Computed values

Boltzmann equation in PET-MAD, on a structure that the potential relaxed and DFT didn't, with Lu's mass set to 138.9 gives LaLuSc₂O₆ (Pmc2₁) (temperature: 300, mass of: Lu, mass: 138.9) a phonon thermal conductivity κ_ph in the best heat-conducting direction at 300 K with the mass of one atomic species altered (Boltzmann transport, machine learning interatomic potential) of 2.32 W/mK, a smallest principal value of the MLIP-based BTE lattice thermal conductivity tensor at 300 K with the mass of one element artificially altered of 1.58 W/mK, a ratio of maximum to minimum directional lattice thermal conductivity at 300 K from the Boltzmann transport equation with a machine learning potential and a modified atomic mass for one element of 1.47 and a directionally averaged lattice thermal conductivity of the isotopically pure crystal at 300 K from the Boltzmann transport equation using a machine-learned interatomic potential, with a modified mass for one element of 1.90 W/mK.